Calculated properties

At the GFN1-xTB (tight binding) level, Nb8Fe (space group I4/mmm) shows a cell volume V of 325.6 Å³ and a number of formula units Z of 2.